DFT results

Within r2SCAN meta-GGA, Gd2MnN2 (I4/mmm) is found to have a unit cell volume (Z = 2) of 156.5 Å³ and a volume per atom of 15.65 Å³.
Within vdW-DF3-opt2, Bi4As2Se3 (P-3m1) is found to have a unit cell volume of 251.9 Å³ and a number of atoms in the cell of 9.
LaNiC2 (I4_1md) was studied in r2SCAN meta-GGA, where its cell volume V (16 atoms) equals 228.3 Å³.
LaNi2SiGe (Fmm2) was studied in GGA-PBE, where its unit cell volume equals 344.4 Å³ and its number of formula units Z equals 4.
Within GFN1-xTB (tight binding), Ge5Si2C (P3m1) is found to have a cell volume of 167.3 Å³ and a number of atoms in the cell of 8.
Within r2SCAN+U, Ru2VO6 (Pnnm) is found to have a volume of the unit cell (Z = 2) of 186.1 Å³.
Mg2Hg4Se5S (Cm) was studied in GGA-PBEsol (remark: doubtful: it relaxed to a cell whose proportions differ from the given one's by over 8%), where its unit cell volume (24 atoms) equals 653.8 Å³ and its volume per atom equals 27.24 Å³.
InAlTe3 (Cc) was studied in r2SCAN+D3(BJ)-ATM, where its volume of the conventional unit cell (20 atoms) equals 683.1 Å³.
Within PET-MAD-S 1.6 (machine-learned potential), RaAlSiH (P3m1) is found to have a unit cell volume of 93.17 Å³ and a number of atoms in the cell of 4.
h-BN was studied in r2SCAN+rVV10, where its unit-cell volume equals 35.32 Å³ and its number of atoms in the cell equals 4.
Sr3Al2SnO9 (P-3m1) was studied in r2SCAN meta-GGA, where its unit-cell volume equals 176.5 Å³ and its number of atoms in the cell equals 15.
Within r2SCAN meta-GGA, NiZr2S4 (Cm) is found to have a unit cell volume (14 atoms) of 271.0 Å³.
Within r2SCAN meta-GGA, ordered ZnTe0.5S0.5 (Cm) is found to have a volume of the unit cell (16 atoms) of 379.8 Å³.
Within GGA-PBE, CePbSc2O6 (R32) is found to have a unit cell volume (hexagonal axes) of 406.6 Å³ and a number of atoms in the cell of 30.
Within r2SCAN meta-GGA, KCu4S3 (P4/mmm) is found to have a volume of the unit cell (8 atoms) of 138.1 Å³ and a volume per atom of 17.27 Å³.
Within GGA-PBEsol, Zr3HfO8 (Pmm2) is found to have a conventional cell volume (12 atoms) of 132.2 Å³ and a volume per atom of 11.02 Å³.
Within r2SCAN+rVV10, RaFe2Se4 (I4/m) is found to have a unit cell volume of 362.9 Å³, a number of formula units Z of 2 and a volume per atom of 25.92 Å³.
Within PET-OMat-S (machine-learned potential), Al (Im-3m) is found to have a unit cell volume of 34.23 Å³, a number of atoms in the cell of 2 and a volume per atom of 17.12 Å³.
Within r2SCAN meta-GGA, La4Pd5Cu2 (P2/m) is found to have a conventional cell volume of 244.0 Å³ and a number of atoms in the cell of 11.
Al5GaP5As (P1) was studied in HSE06 hybrid DFT, where its cell volume equals 250.6 Å³ and its number of atoms in the cell equals 12.
Sr2TeO5 (P2_1/c) was studied in r2SCAN meta-GGA, where its conventional cell volume (Z = 4) equals 471.7 Å³.
bazirite (BaZrSi3O9) was studied in r2SCAN meta-GGA, where its volume of the unit cell equals 401.0 Å³ and its number of atoms in the cell equals 28.
Within r2SCAN+U, PbV2O7 (P-31c) is found to have a unit cell volume of 353.0 Å³, a number of atoms in the cell of 20 and a volume per atom of 17.65 Å³.
Within DFT-LDA, ordered Ta0.5Nb0.5N (P4/mmm) is found to have a cell volume V of 41.89 Å³ and a number of atoms in the cell of 4.